Q: What does r2SCAN give for Sc₂MgAg₂Au₂In [No. 115]?
A: The scandium 3d occupation number per atom is 2.0, the centre of gravity of the occupied Sc 3d states with respect to the Fermi energy is -2.15 eV, the silver 4d occupation number per atom is 9.8, the centre of gravity of the occupied Ag 4d states with respect to the Fermi energy is -5.39 eV, the gold 5d occupation number per atom is 9.6 and the centre of gravity of the occupied Au 5d states with respect to the Fermi energy is -5.08 eV.

Q: What does r2SCAN+rVV10 give for C₁₃H₁₃FN₂O₃ [No. 2]?
A: The nitrogen 2p occupation number per atom is 3.5, the centroid of the occupied N 2p PDOS (E_VBM = 0) is -4.99 eV, the fluorine 2p occupation number per atom is 5.2 and the centroid of the occupied F 2p PDOS (E_VBM = 0) is -6.74 eV.

Q: What does r2SCAN+U give for CaLaMnTiO₆ [No. 7]?
A: The lanthanum 5d occupation number per atom is 1.2, the centroid of the occupied La 5d PDOS (E_VBM = 0) is -4.18 eV, the lanthanum 4f occupation number per atom is 0.2, the centroid of the occupied La 4f PDOS (E_VBM = 0) is -3.11 eV, the manganese 3d occupation number per atom is 4.9 and the centroid of the occupied Mn 3d PDOS (E_VBM = 0) is -4.29 eV.

Task: estimate the r2SCAN result for intermetallic CoNiZn₂ [No. 65].
Answer: cobalt 3d occupation number per atom 8.0, centre of gravity of the occupied Co 3d states with respect to the Fermi energy -2.13 eV, nickel 3d occupation number per atom 9.0, centre of gravity of the occupied Ni 3d states with respect to the Fermi energy -1.61 eV, zinc 3d occupation number per atom 10 and centre of gravity of the occupied Zn 3d states with respect to the Fermi energy -7.45 eV